Calculated properties

Calculations on WLu2Y4O12 (P-1) with r2SCAN meta-GGA yield an average bond length from Lu to its 7 closest atoms of 2.329 Å.